Calculated properties

[DFT (r2SCAN)] antiperovskite Mn4N (Pm-3m): cell volume V = 63.51 Å³, number of formula units Z = 1, volume per atom = 12.70 Å³